Calculated properties

When Pd(111) on top of B-terminated TiB<sub>2</sub>(0001) is calculated with r2SCAN+rVV10 (remark: this method failed its lab check), the separation work is 4.51 J/m2, the work of adhesion W<sub>ad</sub> (at most 2γ_metal) is 3.78 J/m2 and the contact angle (CA) is 0 °.
We ran r2SCAN+rVV10 on Fm-3m KBr(100) on P213 FeSi(100) and found that its ideal work of separation (W<sub>sep</sub>) is 0.818 J/m2, its shortest interatomic distance across the interface is 2.56 Å and its interfacial dipole energy is -1.78 eV.
When Fd-3m CoCr2O4(100) on Fm-3m SnF3(100) is calculated with r2SCAN+rVV10, the ideal work of separation (W<sub>sep</sub>) is 1.35 J/m2 and the shortest interatomic distance across the interface is 1.95 Å.
We ran r2SCAN+rVV10 on GaSe(0001) (P6<sub>3</sub>/mmc) grown on CuGaS<sub>2</sub>(101) and found that its ideal work of separation (W<sub>sep</sub>) is 0.222 J/m2, its shortest interatomic distance across the interface is 3.26 Å and its interfacial dipole energy is -0.121 eV.
When BeO(0001)A grown on SnSe(100) (Pnma) is calculated with r2SCAN+rVV10, the ideal work of separation (W<sub>sep</sub>) is 0.535 J/m2, the shortest interatomic distance across the interface is 2.18 Å and the interfacial dipole energy is -1.07 eV.
We ran r2SCAN+rVV10 on Fm-3m Cs2ZrCl6(111) on P63/mmc MoTe2(0001) and found that its ideal work of separation (W<sub>sep</sub>) is 0.281 J/m2, its shortest interatomic distance across the interface is 3.96 Å and its interfacial dipole energy is -0.256 eV.
When Sb(0001) on top of Ta-terminated Ta<sub>2</sub>N(10−11) is calculated with r2SCAN+rVV10, the separation work is 2.93 J/m2, the work of adhesion W<sub>ad</sub> (at most 2γ_metal) is 0.60 J/m2, the contact angle (CA) is 0 ° and the equilibrium interfacial distance d<sub>0</sub> is 1.01 Å.
We ran r2SCAN+rVV10 on AlSb(110) grown on cubic ZnS(110) and found that its ideal work of separation (W<sub>sep</sub>) is 0.460 J/m2, its shortest interatomic distance across the interface is 2.32 Å and its interfacial dipole energy is -0.234 eV.
When MoN(10-10) grown on WN(10-12) is calculated with r2SCAN+rVV10, the ideal work of separation (W<sub>sep</sub>) is 4.71 J/m2 and the shortest interatomic distance across the interface is 1.88 Å.
When P63/mmc Hf2S(0001) on Fd-3m Ge(111) is calculated with r2SCAN+rVV10 (remark: this method failed a lab check: work of separation), the ideal work of separation (W<sub>sep</sub>) is 3.27 J/m2.
We ran r2SCAN+rVV10 on Lu(0001) grown on BiSe<sub>2</sub>(100) (remark: this method failed a lab check: work of separation) and found that its ideal work of separation (W<sub>sep</sub>) is 3.46 J/m2.
We ran r2SCAN+rVV10 on I-42d CdSiAs2(101) on I-42d ZnSnP2(101), fit 2 and found that its ideal work of adhesion is 1.73 J/m2, its shortest interatomic distance across the interface is 2.27 Å and its dipole at the interface is -0.29 eV.
We ran r2SCAN+rVV10 on α-W(100) grown on Zn<sub>3</sub>Mo<sub>2</sub>O<sub>9</sub>(10-2) (remark: this method failed a lab check: work of separation) and found that its ideal work of separation (W<sub>sep</sub>) is 2.74 J/m2.
When TaN(10-11) (P-6m2) grown on TiB(101), coincidence cell 3 is calculated with r2SCAN+rVV10, the ideal work of separation (W<sub>sep</sub>) is 4.26 J/m2, the shortest interatomic distance across the interface is 2.27 Å and the contact potential difference Φ(TaN) − Φ(TiB) is 0.0253 eV.
When LaOS(111) grown on CuInTe<sub>2</sub>(001) is calculated with r2SCAN+rVV10, the ideal work of separation (W<sub>sep</sub>) is 0.39 J/m2, the shortest interatomic distance across the interface is 2.57 Å and the interfacial dipole energy is -1.85 eV.
When NaF(100) grown on HgI<sub>2</sub>(001), coincidence cell 2 is calculated with r2SCAN+rVV10, the ideal work of separation (W<sub>sep</sub>) is 0.158 J/m2, the shortest interatomic distance across the interface is 3.30 Å and the interfacial dipole energy is -0.190 eV.
We ran r2SCAN+rVV10 on Sr(10-10) grown on Mo<sub>2</sub>C(111) and found that its ideal work of separation (W<sub>sep</sub>) is 2.28 J/m2, its shortest interatomic distance across the interface is 2.61 Å and its contact potential difference Φ(Sr) − Φ(Mo<sub>2</sub>C) is -1.57 eV.
We ran r2SCAN+rVV10 on Nb<sub>4</sub>O<sub>5</sub>(100) grown on orthorhombic BaTiO<sub>3</sub>(010) (remark: this method failed a lab check: work of separation) and found that its ideal work of separation (W<sub>sep</sub>) is 2.31 J/m2.
We ran r2SCAN+rVV10 on AlInAs<sub>2</sub>(100) [zincblende (110)] grown on NaMgAs(001) and found that its ideal work of separation (W<sub>sep</sub>) is 0.35 J/m2, its shortest interatomic distance across the interface is 2.93 Å and its interfacial dipole energy is 1.48 eV.
When AuSn(10-11) grown on BeTe(110) is calculated with r2SCAN+rVV10 (remark: this method failed a lab check: work of separation), the ideal work of separation (W<sub>sep</sub>) is 0.63 J/m2.
When Ba(110) on Ti-ended Ti2AlC(0001) (211 MAX structure) is calculated with r2SCAN+rVV10, the separation work is 1.85 J/m2, the work of adhesion W<sub>ad</sub> (at most 2γ_metal) is 0.798 J/m2, the contact angle (CA) is 0 ° and the equilibrium interfacial distance d<sub>0</sub> is 3.06 Å.
When Na<sub>2</sub>PtO<sub>2</sub>(010) grown on YScO<sub>3</sub>(001), coincidence cell 4 is calculated with r2SCAN+rVV10, the ideal work of separation (W<sub>sep</sub>) is 1.20 J/m2, the shortest interatomic distance across the interface is 2.19 Å and the interfacial dipole energy is -1.05 eV.
When C2/m Nb6C5(110) on Cmcm Y3Ge4(001) is calculated with r2SCAN+rVV10, the ideal work of separation (W<sub>sep</sub>) is 2.95 J/m2, the shortest interatomic distance across the interface is 2.10 Å and the contact potential difference Φ(Nb<sub>6</sub>C<sub>5</sub>) − Φ(Y<sub>3</sub>Ge<sub>4</sub>) is -0.693 eV.
We ran r2SCAN+rVV10 on P21/m Zn3Mo2O9(10-2) on R-3m BaGeF6(10-10) and found that its ideal work of separation (W<sub>sep</sub>) is 0.321 J/m2, its shortest interatomic distance across the interface is 2.05 Å and its interfacial dipole energy is 0.400 eV.
We ran r2SCAN+rVV10 on TiRu(100) grown on KPrTe<sub>2</sub>(10-14) (remark: this method failed a lab check: work of separation) and found that its ideal work of separation (W<sub>sep</sub>) is 1.66 J/m2.
We ran r2SCAN+rVV10 on Sb<sub>2</sub>Te(0001) grown on AlNbO<sub>4</sub>(001) (remark: this method failed a lab check: work of separation) and found that its ideal work of separation (W<sub>sep</sub>) is 0.29 J/m2.
When F-43m InAs(110) on Pm-3m KMnF3(110), fit 2 is calculated with r2SCAN+rVV10, the ideal work of separation (W<sub>sep</sub>) is 0.737 J/m2, the shortest interatomic distance across the interface is 2.25 Å and the interfacial dipole energy is 0.817 eV.
When Ti<sub>2</sub>InN(0001) grown on α-W(110) is calculated with r2SCAN+rVV10, the ideal work of separation (W<sub>sep</sub>) is 5.34 J/m2, the shortest interatomic distance across the interface is 2.58 Å and the contact potential difference Φ(Ti<sub>2</sub>InN) − Φ(W) is -0.0537 eV.
We ran r2SCAN+rVV10 on Fm-3m MgSe(100) on Fm-3m SrO(100) and found that its ideal work of separation (W<sub>sep</sub>) is 0.462 J/m2, its shortest interatomic distance across the interface is 1.93 Å and its interfacial dipole energy is 1.15 eV.
When Cu(111) grown on Sb<sub>2</sub>S<sub>3</sub>(100) is calculated with r2SCAN+rVV10 (remark: this method failed a lab check: work of separation), the ideal work of separation (W<sub>sep</sub>) is 1.00 J/m2.
When Nb<sub>3</sub>Sn(110) grown on AlN(11-20) is calculated with r2SCAN+rVV10 (remark: this method failed a lab check: work of separation), the ideal work of separation (W<sub>sep</sub>) is 3.28 J/m2.
We ran r2SCAN+rVV10 on Al(111) grown on Hf<sub>3</sub>Ge<sub>2</sub>(100) and found that its ideal work of separation (W<sub>sep</sub>) is 2.82 J/m2, its shortest interatomic distance across the interface is 2.49 Å and its contact potential difference Φ(Al) − Φ(Hf<sub>3</sub>Ge<sub>2</sub>) is 0.693 eV.